Crystal & Symmetry & Method & Result \\
\hline
rhombohedral potassium niobate & #160 & DFT-PBEsol & conventional cell volume (hexagonal axes, 15 atoms) 192.5 Å³ \\
osmium diantimonide (OsSb2) & #58 & BEEF-vdW & conventional cell volume 134.3 Å³; number of atoms in the cell 6 \\
CaBi2S4 & #166 & vdW-DF2 & conventional cell volume (hexagonal axes) 584.7 Å³; number of formula units Z 3 \\
Hf3ZrS8 & P2/m & PET-OMat-S+D3(BJ) (machine-learned potential) & conventional cell volume 259.0 Å³; number of formula units Z 1; volume per atom 21.58 Å³ \\
Pt5Si & #2 & N12 & conventional cell volume (Z = 1) 88.98 Å³ \\
Ni3PdPt2 & #123 & DFT (r2SCAN) & conventional cell volume (Z = 1) 78.30 Å³ \\
AuSbTe & #12 & DFT-PBEsol & conventional cell volume (Z = 4) 332.1 Å³ \\
Ta2V2Rh3Pd9 & P-6m2 & DFT-PBE & conventional cell volume (16 atoms) 239.8 Å³ \\